Simulation summary

Task: estimate the LDA result for Nb4AsP3 (space group P1).
Answer: volume of the conventional unit cell (16 atoms) 252.5 Å³ and volume per atom 15.78 Å³

Q: What does PBE give for ScAlB2N4 (space group P3m1)?
A: The volume of the conventional unit cell (8 atoms) is 73.59 Å³.

Task: estimate the r2SCAN result for pyrite-type GeN2.
Answer: volume of the conventional unit cell 102.4 Å³ and number of formula units Z 4

Q: What does PBEsol give for V3Co3SnGeSi2 (space group Pm)?
A: The volume of the conventional unit cell is 138.3 Å³ and the number of atoms in the cell is 10.